First-principles data

Crystal	Method	Remark	Result
1T-TaSe₂/1L-SnO	r²SCAN+rVV10	-	Wad (unrelaxed) 0.247 J/m^2; height of the monolayer above the substrate surface 3.499 angstrom; contact work function 4.820 eV
monolayer WSe2 on Hf(10-10)	r²SCAN+rVV10	-	Wad (unrelaxed) 1.455 J/m^2; height of the monolayer above the substrate surface 2.25 angstrom; contact work function 3.935 eV; change in vacuum level upon adsorption of the 2D material 0.241 eV
Pb (111)/1L-InSe	r²SCAN+rVV10	-	Wad (unrelaxed) 0.352 J/m^2; height of the monolayer above the substrate surface 3.32 angstrom; contact work function 3.79 eV; change in vacuum level upon adsorption of the 2D material 0.388 eV
TaSe₂/1L-PtSe₂	r²SCAN+rVV10	-	Wad (unrelaxed) 0.294 J/m^2; height of the monolayer above the substrate surface 3.32 angstrom; contact work function 5.59 eV; change in vacuum level upon adsorption of the 2D material -0.193 eV
TaSe₂/1L-SnSe	r²SCAN+rVV10	-	Wad (unrelaxed) 0.417 J/m^2; height of the monolayer above the substrate surface 3.10 angstrom; contact work function 5.59 eV; change in vacuum level upon adsorption of the 2D material -0.710 eV
monolayer WSSe (Se side down) on HfTe2	r²SCAN+rVV10	-	Wad (unrelaxed) 0.265 J/m^2; height of the monolayer above the substrate surface 3.623 angstrom; contact work function 4.883 eV; change in vacuum level upon adsorption of the 2D material 0.650 eV
Td-MoTe₂/1L-α-In₂Se₃ (tetrahedral In down)	r²SCAN+rVV10	-	Wad (unrelaxed) 0.247 J/m^2; height of the monolayer above the substrate surface 3.35 angstrom; contact work function 4.711 eV; change in vacuum level upon adsorption of the 2D material 1.378 eV
monolayer SnSe2 on MoSi2(110)	r²SCAN+rVV10	the sheet didn't stay whole	Wad (unrelaxed) 3.971 J/m^2; height of the monolayer above the substrate surface 2.116 angstrom; contact work function 4.201 eV; change in vacuum level upon adsorption of the 2D material 1.470 eV
PtTe/1L-MoS₂	r²SCAN+rVV10	-	Wad (unrelaxed) 0.340 J/m^2; height of the monolayer above the substrate surface 3.35 angstrom; contact work function 4.78 eV; change in vacuum level upon adsorption of the 2D material 0.196 eV
VN (100)/1L-WSSe (Se side down)	r²SCAN+rVV10	-	Wad (unrelaxed) 0.535 J/m^2; height of the monolayer above the substrate surface 3.078 angstrom; contact work function 3.780 eV; change in vacuum level upon adsorption of the 2D material 0.803 eV
Ni (111)/1L-PtTe₂	r²SCAN+rVV10	-	Wad (unrelaxed) 1.63 J/m^2; height of the monolayer above the substrate surface 2.29 angstrom; contact work function 5.08 eV; change in vacuum level upon adsorption of the 2D material -0.361 eV
Sb (0001)/1L-h-BN	r²SCAN+rVV10	-	Wad (unrelaxed) 0.223 J/m^2; height of the monolayer above the substrate surface 3.631 angstrom; contact work function 4.284 eV; change in vacuum level upon adsorption of the 2D material -0.238 eV
Re (0001)/1L-WSe₂	r²SCAN+rVV10	-	Wad (unrelaxed) 1.15 J/m^2; height of the monolayer above the substrate surface 2.58 angstrom; contact work function 5.08 eV; change in vacuum level upon adsorption of the 2D material -0.924 eV
Pd (110)/1L-PbI₂	r²SCAN+rVV10	the sheet didn't stay whole	Wad (unrelaxed) 1.375 J/m^2; height of the monolayer above the substrate surface 2.105 angstrom; contact work function 4.830 eV; change in vacuum level upon adsorption of the 2D material -0.122 eV
TaC (100)/1L-ZrS₃	r²SCAN+rVV10	-	Wad (unrelaxed) 0.791 J/m^2; height of the monolayer above the substrate surface 2.952 angstrom; contact work function 3.668 eV; change in vacuum level upon adsorption of the 2D material 1.001 eV
NiSi₂ (111)/1L-PdSe₂	r²SCAN+rVV10	the sheet didn't stay whole	Wad (unrelaxed) 1.59 J/m^2; height of the monolayer above the substrate surface 2.17 angstrom; contact work function 4.67 eV; change in vacuum level upon adsorption of the 2D material 0.453 eV
Ag (111)/1L-PbI₂	r²SCAN+rVV10	-	Wad (unrelaxed) 0.398 J/m^2; height of the monolayer above the substrate surface 2.98 angstrom; contact work function 4.37 eV; change in vacuum level upon adsorption of the 2D material -0.507 eV
monolayer ZrSe3 on Bi(0001)	r²SCAN+rVV10	the sheet didn't stay whole	Wad (unrelaxed) 0.562 J/m^2; height of the monolayer above the substrate surface 2.874 angstrom; contact work function 4.208 eV; change in vacuum level upon adsorption of the 2D material 1.236 eV
Ag (110)/1L-HfSe₂	r²SCAN+rVV10	-	Wad (unrelaxed) 0.792 J/m^2; height of the monolayer above the substrate surface 2.42 angstrom; contact work function 4.17 eV; change in vacuum level upon adsorption of the 2D material 0.675 eV
Os (0001)/1L-MoSSe (Se side down)	r²SCAN+rVV10	-	Wad (unrelaxed) 1.195 J/m^2; height of the monolayer above the substrate surface 2.502 angstrom; contact work function 5.516 eV; change in vacuum level upon adsorption of the 2D material -0.244 eV
Ti (0001)/1L-GaSe	r²SCAN+rVV10	the sheet didn't stay whole	Wad (unrelaxed) 5.01 J/m^2; height of the monolayer above the substrate surface 1.90 angstrom; contact work function 4.75 eV; change in vacuum level upon adsorption of the 2D material 0.194 eV
Cr (110)/1L-GeSe	r²SCAN+rVV10	the sheet didn't stay whole	Wad (unrelaxed) 4.40 J/m^2; height of the monolayer above the substrate surface 1.98 angstrom; contact work function 4.95 eV; change in vacuum level upon adsorption of the 2D material -0.455 eV
ZrSiS/1L-PtTe₂	r²SCAN+rVV10	-	Wad (unrelaxed) 0.332 J/m^2; height of the monolayer above the substrate surface 3.187 angstrom; contact work function 4.787 eV; change in vacuum level upon adsorption of the 2D material -0.003 eV
Nb₂CS₂/1L-PdS₂	r²SCAN+rVV10	-	Wad (unrelaxed) 0.320 J/m^2; height of the monolayer above the substrate surface 3.00 angstrom; contact work function 5.80 eV; change in vacuum level upon adsorption of the 2D material -0.288 eV
monolayer InSe on Nb(110)	r²SCAN+rVV10	the sheet didn't stay whole	Wad (unrelaxed) 3.875 J/m^2; height of the monolayer above the substrate surface 1.986 angstrom; contact work function 4.724 eV; change in vacuum level upon adsorption of the 2D material 0.526 eV
ZrC (100)/1L-SnS₂	r²SCAN+rVV10	the sheet didn't stay whole	Wad (unrelaxed) 1.027 J/m^2; height of the monolayer above the substrate surface 2.731 angstrom; contact work function 4.052 eV; change in vacuum level upon adsorption of the 2D material 1.073 eV
monolayer PtSe2 on Hf(10-10)	r²SCAN+rVV10	the sheet didn't stay whole	Wad (unrelaxed) 4.24 J/m^2; height of the monolayer above the substrate surface 1.85 angstrom; contact work function 3.98 eV; change in vacuum level upon adsorption of the 2D material 0.811 eV
Mg (0001)/1L-WSSe (Se side down)	r²SCAN+rVV10	-	Wad (unrelaxed) 0.386 J/m^2; height of the monolayer above the substrate surface 2.937 angstrom; contact work function 3.918 eV; change in vacuum level upon adsorption of the 2D material 0.748 eV
monolayer α-In2Se3 (tetrahedral In down) on TiSe2	r²SCAN+rVV10	-	Wad (unrelaxed) 0.234 J/m^2; height of the monolayer above the substrate surface 3.408 angstrom; contact work function 5.528 eV; change in vacuum level upon adsorption of the 2D material 1.082 eV
ZrSiSe/1L-SnO	r²SCAN+rVV10	-	Wad (unrelaxed) 0.420 J/m^2; height of the monolayer above the substrate surface 3.102 angstrom; contact work function 4.906 eV; change in vacuum level upon adsorption of the 2D material -0.464 eV
1T-TaS₂/1L-ZrNCl	r²SCAN+rVV10	-	Wad (unrelaxed) 0.240 J/m^2; height of the monolayer above the substrate surface 3.28 angstrom; contact work function 5.20 eV; change in vacuum level upon adsorption of the 2D material -0.0222 eV
monolayer Bi2Te3 on Co(0001)	r²SCAN+rVV10	-	Wad (unrelaxed) 1.341 J/m^2; height of the monolayer above the substrate surface 2.236 angstrom; contact work function 4.922 eV; change in vacuum level upon adsorption of the 2D material -0.620 eV